formula; symmetry; theory; remark; result
BiInSeS₂; P2₁/m; r2SCAN+SOC; The undoped crystal's own electrons and holes change the coefficient by 10 μV/K or more up to 10¹⁸ per cm³ at 900 K, and the second set's often at heavier doping and lower temperature too. Those values hang on the gap, and on giving electrons and holes the same relaxation time. r2SCAN usually makes a gap too narrow. HSE06 gives these bands a gap of 1.35 eV; "Seebeck coefficient at zero doping and T = 600 K -388 μV/K; Seebeck coefficient at zero doping and T = 900 K -210 μV/K"
hexagonal Rb₃Bi; -; HSE06+SOC; -; "Seebeck coefficient at zero doping and T = 300 K -49 μV/K; Seebeck coefficient at zero doping and T = 600 K -65 μV/K; Seebeck coefficient at zero doping and T = 900 K -76 μV/K"
As₂Te₅; C2/m; r2SCAN+SOC; The undoped crystal's own electrons and holes change the coefficient by 10 μV/K or more up to 10²⁰ per cm³ at 300 K, up to 10²⁰ at 600 K and up to 10²¹ at 900 K, and the second set's often at heavier doping and lower temperature too. Those values, of which some even have their sign reversed, hang on the overlap, and on giving electrons and holes the same relaxation time. r2SCAN can close a real gap. HSE06 gives these bands no gap; "Seebeck coefficient at zero doping and T = 300 K 14 μV/K; Seebeck coefficient at zero doping and T = 600 K -3 μV/K; Seebeck coefficient at zero doping and T = 900 K -27 μV/K"
CaMgSi; Pnma; r2SCAN+SOC; The undoped crystal's own electrons and holes change the coefficient by 10 μV/K or more up to 10¹⁸ per cm³ at 300 K, up to 10¹⁹ at 600 K and up to 10²⁰ at 900 K, and the second set's often at heavier doping and lower temperature too. Those values, of which some even have their sign reversed, hang on the gap, and on giving electrons and holes the same relaxation time. r2SCAN usually makes a gap too narrow. HSE06 gives these bands a gap of 0.29 eV; "Seebeck coefficient at zero doping and T = 600 K -24 μV/K; Seebeck coefficient at zero doping and T = 900 K -28 μV/K"
CuAlTeSe; I2₁2₁2₁; r2SCAN+SOC; The undoped crystal's own electrons and holes change the coefficient by 10 μV/K or more up to 10¹⁸ per cm³ at 900 K, and the second set's often at heavier doping and lower temperature too. Those values hang on the gap, and on giving electrons and holes the same relaxation time. r2SCAN usually makes a gap too narrow. HSE06 gives these bands a gap of 1.70 eV; "Seebeck coefficient at zero doping and T = 600 K -604 μV/K; Seebeck coefficient at zero doping and T = 900 K -410 μV/K"
Ca2MgSb2; Cmc21; HSE06+SOC; -; "Seebeck coefficient at zero doping and T = 600 K -135 μV/K; Seebeck coefficient at zero doping and T = 900 K -133 μV/K"
Ag₂HgGeTe₃S; Cm; HSE06+SOC; -; "Seebeck coeff. (intrinsic, 3rd most conductive direction, 300 K) -546 μV/K; Seebeck coeff. (intrinsic, 3rd most conductive direction, 600 K) -319 μV/K; Seebeck coeff. (intrinsic, 3rd most conductive direction, 900 K) -178 μV/K"
YP₇; P2₁/c; r2SCAN+SOC; The undoped crystal's own electrons and holes change the coefficient by 10 μV/K or more up to 10¹⁸ per cm³ at 600 K and up to 10¹⁹ at 900 K, and the second set's often at heavier doping and lower temperature too. Those values, of which some even have their sign reversed, hang on the gap, and on giving electrons and holes the same relaxation time. r2SCAN usually makes a gap too narrow. HSE06 gives these bands a gap of 1.14 eV; "intrinsic Seebeck coefficient along the direction of highest electrical conductivity at 600 K -339 μV/K; intrinsic Seebeck coefficient along the direction of highest electrical conductivity at 900 K -297 μV/K; undoped Seebeck coefficient along the second-best conducting direction at 600 K 434 μV/K; undoped Seebeck coefficient along the second-best conducting direction at 900 K 248 μV/K; Seebeck coeff. (intrinsic, 3rd most conductive direction, 600 K) 10 μV/K; Seebeck coeff. (intrinsic, 3rd most conductive direction, 900 K) -7 μV/K"
CuBe₂GaTe₄; I4̄2m; r2SCAN+SOC; The undoped crystal's own electrons and holes change the coefficient by 10 μV/K or more up to 10¹⁸ per cm³ at 900 K, and the second set's often at heavier doping and lower temperature too. Those values hang on the gap, and on giving electrons and holes the same relaxation time. r2SCAN usually makes a gap too narrow. HSE06 gives these bands a gap of 1.37 eV; "thermoelectric power of the undoped crystal parallel to the a axis at 600 K 28 μV/K; thermoelectric power of the undoped crystal parallel to the a axis at 900 K 31 μV/K; c-axis Seebeck coefficient α_c (undoped, T = 600 K) -177 μV/K; c-axis Seebeck coefficient α_c (undoped, T = 900 K) -102 μV/K"
Cu₆SnWS₈; F4̄3m; HSE06+SOC; -; Seebeck coefficient at zero doping and T = 900 K -181 μV/K
Co2Si-type distrontium germanide; -; r2SCAN+SOC; The undoped crystal's own electrons and holes change the coefficient by 10 μV/K or more up to 10¹⁸ per cm³ at 600 K and up to 10¹⁹ at 900 K, and the second set's often at heavier doping and lower temperature too. Those values, of which some even have their sign reversed, hang on the gap, and on giving electrons and holes the same relaxation time. r2SCAN usually makes a gap too narrow; "Seebeck coefficient at zero doping and T = 600 K -295 μV/K; Seebeck coefficient at zero doping and T = 900 K -266 μV/K"
Ba4Bi2O; P21/m; HSE06+SOC; -; "Seebeck coeff. (intrinsic, 3rd most conductive direction, 600 K) 164 μV/K; Seebeck coeff. (intrinsic, 3rd most conductive direction, 900 K) 152 μV/K"
TcP₃; Pnma; r2SCAN+SOC; The undoped crystal's own electrons and holes change the coefficient by 10 μV/K or more up to 10¹⁹ per cm³ at 600 K and up to 10²⁰ at 900 K, and the second set's often at heavier doping and lower temperature too. Those values, of which some even have their sign reversed, hang on the gap, and on giving electrons and holes the same relaxation time. r2SCAN usually makes a gap too narrow. HSE06 gives these bands a gap of 0.90 eV; "thermoelectric power of the undoped crystal parallel to the a axis at 300 K 83 μV/K; thermoelectric power of the undoped crystal parallel to the a axis at 900 K 22 μV/K; S_b (undoped, 300 K) -285 μV/K; S_b (undoped, 600 K) -200 μV/K; S_b (undoped, 900 K) -160 μV/K"
Zr₃Ni₄Bi₂Sb₂; I4̄2m; r2SCAN+SOC; The undoped crystal's own electrons and holes change the coefficient by 10 μV/K or more up to 10¹⁸ per cm³ at 600 K and up to 10¹⁹ at 900 K, and the second set's often at heavier doping and lower temperature too. Those values, of which some even have their sign reversed, hang on the gap, and on giving electrons and holes the same relaxation time. HSE06 gives these bands a gap of 0.59 eV; "thermoelectric power of the undoped crystal parallel to the a axis at 300 K 408 μV/K; thermoelectric power of the undoped crystal parallel to the a axis at 600 K 189 μV/K; thermoelectric power of the undoped crystal parallel to the a axis at 900 K 51 μV/K; c-axis Seebeck coefficient α_c (undoped, T = 300 K) -1095 μV/K; c-axis Seebeck coefficient α_c (undoped, T = 600 K) -646 μV/K; c-axis Seebeck coefficient α_c (undoped, T = 900 K) -446 μV/K"
Zn₂In₂S₅; P6₃mc; r2SCAN+SOC; The undoped crystal's own electrons and holes change the coefficient by 10 μV/K or more up to 10¹⁹ per cm³ at 600 K and up to 10¹⁹ at 900 K, and the second set's often at heavier doping and lower temperature too. Those values, of which some even have their sign reversed, hang on the gap, and on giving electrons and holes the same relaxation time. r2SCAN usually makes a gap too narrow. HSE06 gives these bands a gap of 0.85 eV; "thermoelectric power of the undoped crystal parallel to the a axis at 300 K -293 μV/K; thermoelectric power of the undoped crystal parallel to the a axis at 600 K -110 μV/K; thermoelectric power of the undoped crystal parallel to the a axis at 900 K -57 μV/K"
CdIn₂SiAs₄; I4̄2m; HSE06+SOC; -; "thermoelectric power of the undoped crystal parallel to the a axis at 600 K -606 μV/K; thermoelectric power of the undoped crystal parallel to the a axis at 900 K -399 μV/K; c-axis Seebeck coefficient α_c (undoped, T = 600 K) -562 μV/K; c-axis Seebeck coefficient α_c (undoped, T = 900 K) -359 μV/K"
BaAuP; P6₃/mmc; r2SCAN+SOC; The undoped crystal's own electrons and holes change the coefficient by 10 μV/K or more up to 10²⁰ per cm³ at 300 K, up to 10²⁰ at 600 K and up to 10²⁰ at 900 K, and the second set's often at heavier doping and lower temperature too. Those values, of which some even have their sign reversed, hang on the overlap, and on giving electrons and holes the same relaxation time. r2SCAN can close a real gap; "Seebeck coefficient at zero doping and T = 300 K -28 μV/K; Seebeck coefficient at zero doping and T = 600 K -35 μV/K; Seebeck coefficient at zero doping and T = 900 K -32 μV/K"
SrAg4Sb2; R-3m; HSE06+SOC; -; "Seebeck coefficient at zero doping and T = 300 K -15 μV/K; Seebeck coefficient at zero doping and T = 600 K -27 μV/K; Seebeck coefficient at zero doping and T = 900 K -34 μV/K"
AgZn₂AlTe₄; I4̄2m; r2SCAN+SOC; -; Seebeck coefficient at zero doping and T = 900 K -474 μV/K
sodium diselenide (Na₂Se₂); P6₃/mmc; r2SCAN+SOC; The undoped crystal's own electrons and holes change the coefficient by 10 μV/K or more up to 10¹⁸ per cm³ at 600 K and up to 10¹⁹ at 900 K, and the second set's often at heavier doping and lower temperature too. Those values, of which some even have their sign reversed, hang on the gap, and on giving electrons and holes the same relaxation time. r2SCAN usually makes a gap too narrow. HSE06 gives these bands a gap of 1.27 eV; "thermoelectric power of the undoped crystal parallel to the a axis at 600 K -376 μV/K; thermoelectric power of the undoped crystal parallel to the a axis at 900 K -268 μV/K; c-axis Seebeck coefficient α_c (undoped, T = 600 K) -337 μV/K"
In3AsSe3; Pmn21; r2SCAN+SOC; The undoped crystal's own electrons and holes change the coefficient by 10 μV/K or more up to 10¹⁸ per cm³ at 600 K and up to 10¹⁹ at 900 K, and the second set's often at heavier doping and lower temperature too. Those values, of which some even have their sign reversed, hang on the gap, and on giving electrons and holes the same relaxation time. r2SCAN usually makes a gap too narrow. HSE06 gives these bands a gap of 1.01 eV; "thermoelectric power of the undoped crystal parallel to the a axis at 300 K -473 μV/K; thermoelectric power of the undoped crystal parallel to the a axis at 600 K -208 μV/K; thermoelectric power of the undoped crystal parallel to the a axis at 900 K -131 μV/K; S_b (undoped, 300 K) -951 μV/K; S_b (undoped, 600 K) -498 μV/K; S_b (undoped, 900 K) -351 μV/K"
BaCuBi; P6₃/mmc; r2SCAN+SOC; The undoped crystal's own electrons and holes change the coefficient by 10 μV/K or more up to 10²⁰ per cm³ at 300 K, up to 10²⁰ at 600 K and up to 10²⁰ at 900 K, and the second set's often at heavier doping and lower temperature too. Those values, of which some even have their sign reversed, hang on the overlap, and on giving electrons and holes the same relaxation time. r2SCAN can close a real gap; "thermoelectric power of the undoped crystal parallel to the a axis at 300 K -17 μV/K; thermoelectric power of the undoped crystal parallel to the a axis at 600 K -19 μV/K; thermoelectric power of the undoped crystal parallel to the a axis at 900 K -16 μV/K; c-axis Seebeck coefficient α_c (undoped, T = 300 K) -50 μV/K; c-axis Seebeck coefficient α_c (undoped, T = 600 K) -47 μV/K"
PrZn3P3; P63/mmc; r2SCAN+SOC; The undoped crystal's own electrons and holes change the coefficient by 10 μV/K or more up to 10¹⁹ per cm³ at 300 K, up to 10²⁰ at 600 K and up to 10²⁰ at 900 K, and the second set's often at heavier doping and lower temperature too. Those values, of which some even have their sign reversed, hang on the gap, and on giving electrons and holes the same relaxation time. r2SCAN usually makes a gap too narrow. In the DFT code and without spin-orbit coupling, HSE06 gives these bands a gap of 0.46 eV; "thermoelectric power of the undoped crystal parallel to the a axis at 300 K -52 μV/K; thermoelectric power of the undoped crystal parallel to the a axis at 600 K -50 μV/K; thermoelectric power of the undoped crystal parallel to the a axis at 900 K -58 μV/K"
WSeS; P-3m1; HSE06+SOC; -; Seebeck coefficient at zero doping and T = 900 K -164 μV/K
Mo₃Se₄S₂; P3m1; r2SCAN+SOC; The undoped crystal's own electrons and holes change the coefficient by 10 μV/K or more up to 10¹⁸ per cm³ at 600 K and up to 10¹⁹ at 900 K, and the second set's often at heavier doping and lower temperature too. Those values, of which some even have their sign reversed, hang on the gap, and on giving electrons and holes the same relaxation time. r2SCAN usually makes a gap too narrow. HSE06 gives these bands a gap of 0.83 eV; "Seebeck coefficient at zero doping and T = 300 K -338 μV/K; Seebeck coefficient at zero doping and T = 600 K -172 μV/K; Seebeck coefficient at zero doping and T = 900 K -100 μV/K"
LiSmCu₂P₂; P3̄m1; r2SCAN+SOC; The undoped crystal's own electrons and holes change the coefficient by 10 μV/K or more up to 10²¹ per cm³ at 300 K, up to 10²¹ at 600 K and up to 10²¹ at 900 K, and the second set's often at heavier doping and lower temperature too. Those values, of which some even have their sign reversed, hang on the overlap, and on giving electrons and holes the same relaxation time. r2SCAN can close a real gap. In the DFT code and without spin-orbit coupling, HSE06 gives these bands no gap; "thermoelectric power of the undoped crystal parallel to the a axis at 300 K 1 μV/K; thermoelectric power of the undoped crystal parallel to the a axis at 600 K 5 μV/K; thermoelectric power of the undoped crystal parallel to the a axis at 900 K 10 μV/K; c-axis Seebeck coefficient α_c (undoped, T = 300 K) -12 μV/K; c-axis Seebeck coefficient α_c (undoped, T = 600 K) -22 μV/K; c-axis Seebeck coefficient α_c (undoped, T = 900 K) -27 μV/K"
K2AgSb; Cmcm; HSE06+SOC; -; "thermoelectric power of the undoped crystal parallel to the a axis at 900 K -638 μV/K; S_b (undoped, 900 K) -372 μV/K; c-axis Seebeck coefficient α_c (undoped, T = 900 K) -834 μV/K"
BaCaMgAs₂; Cmc2₁; HSE06+SOC; -; "thermoelectric power of the undoped crystal parallel to the a axis at 600 K -835 μV/K; thermoelectric power of the undoped crystal parallel to the a axis at 900 K -600 μV/K; S_b (undoped, 600 K) -178 μV/K; S_b (undoped, 900 K) -173 μV/K; c-axis Seebeck coefficient α_c (undoped, T = 600 K) 637 μV/K; c-axis Seebeck coefficient α_c (undoped, T = 900 K) 418 μV/K"
SrMgSi; Pnma; HSE06+SOC; -; "thermoelectric power of the undoped crystal parallel to the a axis at 300 K 417 μV/K; thermoelectric power of the undoped crystal parallel to the a axis at 600 K 162 μV/K; thermoelectric power of the undoped crystal parallel to the a axis at 900 K 79 μV/K; S_b (undoped, 300 K) -500 μV/K; S_b (undoped, 600 K) -286 μV/K; S_b (undoped, 900 K) -198 μV/K"
BiSc3S6; P21/m; r2SCAN+SOC; -; Seebeck coefficient at zero doping and T = 900 K 474 μV/K
Ba₃SrBi₂O₉; P3̄m1; r2SCAN+SOC; The undoped crystal's own electrons and holes change the coefficient by 10 μV/K or more up to 10¹⁸ per cm³ at 600 K and up to 10²⁰ at 900 K, and the second set's often at heavier doping and lower temperature too. Those values, of which some even have their sign reversed, hang on the gap, and on giving electrons and holes the same relaxation time. r2SCAN usually makes a gap too narrow; "thermoelectric power of the undoped crystal parallel to the a axis at 600 K -429 μV/K; thermoelectric power of the undoped crystal parallel to the a axis at 900 K -291 μV/K; c-axis Seebeck coefficient α_c (undoped, T = 600 K) -418 μV/K; c-axis Seebeck coefficient α_c (undoped, T = 900 K) -274 μV/K"
ScAlCO; R3̄m; HSE06+SOC; -; "thermoelectric power of the undoped crystal parallel to the a axis at 600 K -70 μV/K; thermoelectric power of the undoped crystal parallel to the a axis at 900 K -59 μV/K; c-axis Seebeck coefficient α_c (undoped, T = 600 K) -1085 μV/K; c-axis Seebeck coefficient α_c (undoped, T = 900 K) -780 μV/K"